According to LDA, diamond-cubic Ge (space group Fd-3m, cubic) has a conventional cell volume (8 atoms) of 177.4 Å³ and a volume per atom of 22.17 Å³.
At the HISS level, CuPt2Mo (space group Pmmm, orthorhombic) shows a conventional cell volume of 56.56 Å³ and a number of formula units Z of 1.
At the LDA level, zinc blende SiGe shows a conventional cell volume of 168.8 Å³ and a number of formula units Z of 4.
At the PBEsol level, ordered TiNiSi0.25Ge0.75 (space group P-43m, cubic) shows a conventional cell volume of 173.0 Å³, a number of atoms in the cell of 12 and a volume per atom of 14.42 Å³.
According to PET-MAD-S 1.6 (machine-learned potential), Zn2CaSi2 (space group I4/mmm, tetragonal) has a conventional cell volume of 178.0 Å³ and a number of formula units Z of 2.
At the PBEsol level, ordered Ge0.125Si0.875 (space group Cmm2, orthorhombic) shows a conventional cell volume of 344.1 Å³ and a number of atoms in the cell of 16.
According to r2SCAN+rVV10, Zn2AlO2N (space group Cmc21) has a conventional cell volume (Z = 4) of 267.8 Å³.
According to r2SCAN+D4, MoNbO5Cl (space group Pm, monoclinic) has a conventional cell volume of 127.3 Å³, a number of formula units Z of 1 and a volume per atom of 15.91 Å³.
At the PBEsol level, AlBe2La (space group R3m, rhombohedral) shows a conventional cell volume (hexagonal axes) of 213.1 Å³, a number of atoms in the cell of 12 and a volume per atom of 17.76 Å³.
At the PBE+U level, CrTlZn3O6 (space group R3m, rhombohedral) shows a conventional cell volume (hexagonal axes) of 421.7 Å³ and a number of formula units Z of 3.
According to PET-OMat-S (machine-learned potential), V3Pd (space group Pm-3m) has a conventional cell volume of 56.09 Å³, a number of atoms in the cell of 4 and a volume per atom of 14.02 Å³.
At the SevenNet-0 (machine-learned potential) level, wurtzite MnN shows a conventional cell volume (Z = 2) of 39.81 Å³.
According to r2SCAN+U, Ag2MoO5 (space group P-1) has a conventional cell volume of 228.3 Å³, a number of atoms in the cell of 16 and a volume per atom of 14.27 Å³.
According to PBE, wurtzite InN (space group P63mc, hexagonal) has a conventional cell volume of 64.24 Å³ and a number of formula units Z of 2.
At the LDA level, ordered Cd0.5Zn0.5GeO2 (space group Pm, monoclinic) (remark: doubtful: it relaxed to a cell whose proportions differ from the given one's by over 8%) shows a conventional cell volume (8 atoms) of 107.6 Å³.
According to r2SCAN, Pt8NiFe (space group P2/m, monoclinic) has a conventional cell volume (Z = 1) of 146.9 Å³.